Ag2MnSb2S6 in #12 by r2SCAN → vibrational free energy F_vib at T = 50 K 27 meV atom⁻¹, vibrational free energy F_vib at T = 100 K 22 meV atom⁻¹, vibrational free energy F_vib at T = 298 K -33 meV atom⁻¹, vibrational free energy F_vib at T = 600 K -178 meV atom⁻¹, vibrational free energy F_vib at T = 1000 K -429 meV atom⁻¹
lithium strontium orthosilicate in #152 by r2SCAN → vibrational free energy F_vib at T = 50 K 80 meV atom⁻¹, vibrational free energy F_vib at T = 100 K 79 meV atom⁻¹, vibrational free energy F_vib at T = 200 K 73 meV atom⁻¹, vibrational free energy F_vib at T = 298 K 60 meV atom⁻¹, vibrational free energy F_vib at T = 600 K -14 meV atom⁻¹, vibrational free energy F_vib at T = 1000 K -164 meV atom⁻¹
K2YbMgBi2 in P-4m2 by r²SCAN+rVV10 → vibrational free energy F_vib at T = 50 K 17 meV atom⁻¹, vibrational free energy F_vib at T = 100 K 8 meV atom⁻¹, vibrational free energy F_vib at T = 200 K -23 meV atom⁻¹, vibrational free energy F_vib at T = 298 K -66 meV atom⁻¹, vibrational free energy F_vib at T = 600 K -243 meV atom⁻¹, vibrational free energy F_vib at T = 1000 K -538 meV atom⁻¹
BaCaFe4O7 in #9 by r²SCAN+U → vibrational free energy F_vib at T = 50 K 56 meV atom⁻¹, vibrational free energy F_vib at T = 100 K 54 meV atom⁻¹, vibrational free energy F_vib at T = 200 K 41 meV atom⁻¹, vibrational free energy F_vib at T = 298 K 21 meV atom⁻¹, vibrational free energy F_vib at T = 600 K -81 meV atom⁻¹, vibrational free energy F_vib at T = 1000 K -272 meV atom⁻¹
Ag2AlBS4 in #82 by r2SCAN → vibrational free energy F_vib at T = 50 K 49 meV atom⁻¹, vibrational free energy F_vib at T = 100 K 45 meV atom⁻¹, vibrational free energy F_vib at T = 200 K 29 meV atom⁻¹, vibrational free energy F_vib at T = 298 K 4 meV atom⁻¹, vibrational free energy F_vib at T = 600 K -112 meV atom⁻¹, vibrational free energy F_vib at T = 1000 K -324 meV atom⁻¹
BaFe(SO4)2 in #2 by r²SCAN+U → vibrational free energy F_vib at T = 50 K 88 meV atom⁻¹, vibrational free energy F_vib at T = 100 K 85 meV atom⁻¹, vibrational free energy F_vib at T = 200 K 75 meV atom⁻¹, vibrational free energy F_vib at T = 298 K 57 meV atom⁻¹, vibrational free energy F_vib at T = 600 K -28 meV atom⁻¹, vibrational free energy F_vib at T = 1000 K -192 meV atom⁻¹
La3FeO7 in #63 by r²SCAN+U → vibrational free energy F_vib at T = 50 K 53 meV atom⁻¹, vibrational free energy F_vib at T = 100 K 50 meV atom⁻¹, vibrational free energy F_vib at T = 200 K 38 meV atom⁻¹, vibrational free energy F_vib at T = 298 K 18 meV atom⁻¹, vibrational free energy F_vib at T = 600 K -84 meV atom⁻¹, vibrational free energy F_vib at T = 1000 K -276 meV atom⁻¹
Cs2NaMn(CN)6 in #14 by r2SCAN → vibrational free energy F_vib at T = 50 K 87 meV atom⁻¹, vibrational free energy F_vib at T = 100 K 83 meV atom⁻¹, vibrational free energy F_vib at T = 200 K 66 meV atom⁻¹, vibrational free energy F_vib at T = 298 K 41 meV atom⁻¹, vibrational free energy F_vib at T = 600 K -71 meV atom⁻¹, vibrational free energy F_vib at T = 1000 K -272 meV atom⁻¹
Hf2N2Se in #194 by r2SCAN → vibrational free energy F_vib at T = 50 K 58 meV atom⁻¹, vibrational free energy F_vib at T = 100 K 55 meV atom⁻¹, vibrational free energy F_vib at T = 200 K 43 meV atom⁻¹, vibrational free energy F_vib at T = 298 K 22 meV atom⁻¹, vibrational free energy F_vib at T = 600 K -79 meV atom⁻¹, vibrational free energy F_vib at T = 1000 K -269 meV atom⁻¹
copper iodate in #4 by r2SCAN → vibrational free energy F_vib at T = 50 K 62 meV atom⁻¹, vibrational free energy F_vib at T = 100 K 59 meV atom⁻¹, vibrational free energy F_vib at T = 200 K 47 meV atom⁻¹, vibrational free energy F_vib at T = 298 K 26 meV atom⁻¹, vibrational free energy F_vib at T = 600 K -74 meV atom⁻¹, vibrational free energy F_vib at T = 1000 K -262 meV atom⁻¹
TiCoBi in #216 by r2SCAN → vibrational free energy F_vib at T = 50 K 34 meV atom⁻¹, vibrational free energy F_vib at T = 100 K 30 meV atom⁻¹, vibrational free energy F_vib at T = 200 K 13 meV atom⁻¹, vibrational free energy F_vib at T = 298 K -15 meV atom⁻¹, vibrational free energy F_vib at T = 600 K -142 meV atom⁻¹, vibrational free energy F_vib at T = 1000 K -371 meV atom⁻¹
Ge2B2O5 in #1 by r2SCAN → vibrational free energy F_vib at T = 50 K 97 meV atom⁻¹, vibrational free energy F_vib at T = 100 K 95 meV atom⁻¹, vibrational free energy F_vib at T = 200 K 88 meV atom⁻¹, vibrational free energy F_vib at T = 298 K 74 meV atom⁻¹, vibrational free energy F_vib at T = 600 K 3 meV atom⁻¹, vibrational free energy F_vib at T = 1000 K -142 meV atom⁻¹
SrIrGe3 in I4mm by r2SCAN → vibrational free energy F_vib at T = 50 K 25 meV atom⁻¹, vibrational free energy F_vib at T = 100 K 21 meV atom⁻¹, vibrational free energy F_vib at T = 200 K -1 meV atom⁻¹, vibrational free energy F_vib at T = 298 K -35 meV atom⁻¹, vibrational free energy F_vib at T = 600 K -181 meV atom⁻¹, vibrational free energy F_vib at T = 1000 K -435 meV atom⁻¹
BiCoO(PO4) in #14 by r²SCAN+U → vibrational free energy F_vib at T = 50 K 77 meV atom⁻¹, vibrational free energy F_vib at T = 100 K 75 meV atom⁻¹, vibrational free energy F_vib at T = 200 K 64 meV atom⁻¹, vibrational free energy F_vib at T = 298 K 47 meV atom⁻¹, vibrational free energy F_vib at T = 600 K -40 meV atom⁻¹, vibrational free energy F_vib at T = 1000 K -209 meV atom⁻¹
Ca2AlTaO6 in #14 by r2SCAN → vibrational free energy F_vib at T = 50 K 69 meV atom⁻¹, vibrational free energy F_vib at T = 100 K 68 meV atom⁻¹, vibrational free energy F_vib at T = 200 K 61 meV atom⁻¹, vibrational free energy F_vib at T = 298 K 46 meV atom⁻¹, vibrational free energy F_vib at T = 600 K -35 meV atom⁻¹, vibrational free energy F_vib at T = 1000 K -197 meV atom⁻¹
Y3Fe2Al3O12 garnet by r²SCAN+U → vibrational free energy F_vib at T = 50 K 75 meV atom⁻¹, vibrational free energy F_vib at T = 100 K 74 meV atom⁻¹, vibrational free energy F_vib at T = 200 K 67 meV atom⁻¹, vibrational free energy F_vib at T = 298 K 54 meV atom⁻¹, vibrational free energy F_vib at T = 600 K -21 meV atom⁻¹, vibrational free energy F_vib at T = 1000 K -174 meV atom⁻¹
α-silver antimony disulfide in #15 by r2SCAN → vibrational free energy F_vib at T = 50 K 28 meV atom⁻¹, vibrational free energy F_vib at T = 100 K 21 meV atom⁻¹, vibrational free energy F_vib at T = 200 K -4 meV atom⁻¹, vibrational free energy F_vib at T = 298 K -40 meV atom⁻¹, vibrational free energy F_vib at T = 600 K -194 meV atom⁻¹, vibrational free energy F_vib at T = 1000 K -456 meV atom⁻¹
In2(CN2)3 in #167 by r2SCAN → vibrational free energy F_vib at T = 50 K 109 meV atom⁻¹, vibrational free energy F_vib at T = 100 K 108 meV atom⁻¹, vibrational free energy F_vib at T = 200 K 99 meV atom⁻¹, vibrational free energy F_vib at T = 298 K 84 meV atom⁻¹, vibrational free energy F_vib at T = 600 K 6 meV atom⁻¹, vibrational free energy F_vib at T = 1000 K -145 meV atom⁻¹
SrAu2Al2 in #129 by r2SCAN → vibrational free energy F_vib at T = 50 K 26 meV atom⁻¹, vibrational free energy F_vib at T = 100 K 20 meV atom⁻¹, vibrational free energy F_vib at T = 200 K -4 meV atom⁻¹, vibrational free energy F_vib at T = 298 K -40 meV atom⁻¹, vibrational free energy F_vib at T = 600 K -192 meV atom⁻¹, vibrational free energy F_vib at T = 1000 K -453 meV atom⁻¹
rocksalt thulium mononitride by r2SCAN → vibrational free energy F_vib at T = 50 K 53 meV atom⁻¹, vibrational free energy F_vib at T = 100 K 51 meV atom⁻¹, vibrational free energy F_vib at T = 200 K 39 meV atom⁻¹, vibrational free energy F_vib at T = 298 K 19 meV atom⁻¹, vibrational free energy F_vib at T = 600 K -83 meV atom⁻¹, vibrational free energy F_vib at T = 1000 K -275 meV atom⁻¹
MnPd3O8 in #166 by r2SCAN → vibrational free energy F_vib at T = 50 K 79 meV atom⁻¹, vibrational free energy F_vib at T = 100 K 78 meV atom⁻¹, vibrational free energy F_vib at T = 200 K 72 meV atom⁻¹, vibrational free energy F_vib at T = 298 K 60 meV atom⁻¹, vibrational free energy F_vib at T = 600 K -10 meV atom⁻¹, vibrational free energy F_vib at T = 1000 K -157 meV atom⁻¹
VSe5 in #63 by r²SCAN+rVV10 → vibrational free energy F_vib at T = 50 K 29 meV atom⁻¹, vibrational free energy F_vib at T = 100 K 25 meV atom⁻¹, vibrational free energy F_vib at T = 200 K 4 meV atom⁻¹, vibrational free energy F_vib at T = 298 K -28 meV atom⁻¹, vibrational free energy F_vib at T = 600 K -169 meV atom⁻¹, vibrational free energy F_vib at T = 1000 K -415 meV atom⁻¹
Zr2RuPdBi2 in #122 by r2SCAN → vibrational free energy F_vib at T = 50 K 26 meV atom⁻¹, vibrational free energy F_vib at T = 100 K 21 meV atom⁻¹, vibrational free energy F_vib at T = 200 K 0.0 meV atom⁻¹, vibrational free energy F_vib at T = 298 K -33 meV atom⁻¹, vibrational free energy F_vib at T = 600 K -178 meV atom⁻¹, vibrational free energy F_vib at T = 1000 K -429 meV atom⁻¹
magnesium heptaboride in #74 by r2SCAN → vibrational free energy F_vib at T = 50 K 120 meV atom⁻¹, vibrational free energy F_vib at T = 100 K 119 meV atom⁻¹, vibrational free energy F_vib at T = 200 K 117 meV atom⁻¹, vibrational free energy F_vib at T = 298 K 111 meV atom⁻¹, vibrational free energy F_vib at T = 600 K 68 meV atom⁻¹, vibrational free energy F_vib at T = 1000 K -37 meV atom⁻¹
SrB4O7 in Pmn21 by r2SCAN → vibrational free energy F_vib at T = 50 K 120 meV atom⁻¹, vibrational free energy F_vib at T = 100 K 119 meV atom⁻¹, vibrational free energy F_vib at T = 200 K 115 meV atom⁻¹, vibrational free energy F_vib at T = 298 K 107 meV atom⁻¹, vibrational free energy F_vib at T = 600 K 57 meV atom⁻¹, vibrational free energy F_vib at T = 1000 K -56 meV atom⁻¹
CuFeV4O12 in #5 by r²SCAN+U → vibrational free energy F_vib at T = 50 K 71 meV atom⁻¹, vibrational free energy F_vib at T = 100 K 69 meV atom⁻¹, vibrational free energy F_vib at T = 200 K 59 meV atom⁻¹, vibrational free energy F_vib at T = 298 K 41 meV atom⁻¹, vibrational free energy F_vib at T = 600 K -49 meV atom⁻¹, vibrational free energy F_vib at T = 1000 K -221 meV atom⁻¹
Tb2TiO5 in Pnma by r2SCAN → vibrational free energy F_vib at T = 50 K 65 meV atom⁻¹, vibrational free energy F_vib at T = 100 K 63 meV atom⁻¹, vibrational free energy F_vib at T = 200 K 54 meV atom⁻¹, vibrational free energy F_vib at T = 298 K 37 meV atom⁻¹, vibrational free energy F_vib at T = 600 K -51 meV atom⁻¹, vibrational free energy F_vib at T = 1000 K -224 meV atom⁻¹
zinc germanium diarsenide in #115 by r2SCAN → vibrational free energy F_vib at T = 50 K 32 meV atom⁻¹, vibrational free energy F_vib at T = 100 K 28 meV atom⁻¹, vibrational free energy F_vib at T = 200 K 10 meV atom⁻¹, vibrational free energy F_vib at T = 298 K -20 meV atom⁻¹, vibrational free energy F_vib at T = 600 K -152 meV atom⁻¹, vibrational free energy F_vib at T = 1000 K -388 meV atom⁻¹
dilithium tartrate in #20 by r²SCAN+rVV10 → vibrational free energy F_vib at T = 50 K 169 meV atom⁻¹, vibrational free energy F_vib at T = 100 K 168 meV atom⁻¹, vibrational free energy F_vib at T = 200 K 163 meV atom⁻¹, vibrational free energy F_vib at T = 298 K 153 meV atom⁻¹, vibrational free energy F_vib at T = 600 K 102 meV atom⁻¹
ordered Ga0.5Al0.5CrO3 in #146 by r²SCAN+U → vibrational free energy F_vib at T = 50 K 81 meV atom⁻¹, vibrational free energy F_vib at T = 100 K 80 meV atom⁻¹, vibrational free energy F_vib at T = 200 K 76 meV atom⁻¹, vibrational free energy F_vib at T = 298 K 65 meV atom⁻¹, vibrational free energy F_vib at T = 600 K 0.0 meV atom⁻¹, vibrational free energy F_vib at T = 1000 K -141 meV atom⁻¹
Ni4B3 in Pnma by r2SCAN → vibrational free energy F_vib at T = 50 K 66 meV atom⁻¹, vibrational free energy F_vib at T = 100 K 65 meV atom⁻¹, vibrational free energy F_vib at T = 200 K 56 meV atom⁻¹, vibrational free energy F_vib at T = 298 K 41 meV atom⁻¹, vibrational free energy F_vib at T = 600 K -43 meV atom⁻¹, vibrational free energy F_vib at T = 1000 K -210 meV atom⁻¹
calcium pyroselenite in #60 by r2SCAN → vibrational free energy F_vib at T = 50 K 64 meV atom⁻¹, vibrational free energy F_vib at T = 100 K 61 meV atom⁻¹, vibrational free energy F_vib at T = 200 K 48 meV atom⁻¹, vibrational free energy F_vib at T = 298 K 27 meV atom⁻¹, vibrational free energy F_vib at T = 600 K -74 meV atom⁻¹, vibrational free energy F_vib at T = 1000 K -262 meV atom⁻¹